DFT results

compound & space group & system & method & result \\
\hline
orthorhombic CuVO$_{4}$ & Imma & at 600 K & r2SCAN+rVV10 & isochoric heat capacity 3.54 MJ/(m³ K) \\
Mo2FeCsO8 & P-3 & calculated at 300 K & r2SCAN+U & isochoric heat capacity 1.72 MJ/(m³ K) \\
SrBi2SnO6 & R3 & at 300 K & r²SCAN & isochoric heat capacity 2.24 MJ/(m³ K); cubic forces at classical thermal displacements percent of harmonic 16 \\
MgCN2 & P63/mmc & at 300 K & r²SCAN & isochoric heat capacity 2.45 MJ/(m³ K) \\
rhombohedral SrAl$_{2}$O(BO$_{3}$)$_{2}$ & R-3c & at 300 K & r²SCAN & isochoric heat capacity 1.84 MJ/(m³ K) \\
monoclinic CaSn$_{5}$Te$_{6}$ & C2/m & at 300 K & r2SCAN+rVV10 & isochoric heat capacity 1.27 MJ/(m³ K); cubic forces at classical thermal displacements percent of harmonic 26 \\
SrMg3(CO3)4 & R32 & at 600 K & r²SCAN & isochoric heat capacity 3.25 MJ/(m³ K) \\
triclinic Rb$_{2}$Ni(H$_{2}$P$_{2}$O$_{7}$)$_{2}$·2H$_{2}$O & P-1 & at 300 K & r2SCAN+U & isochoric heat capacity 1.94 MJ/(m³ K) \\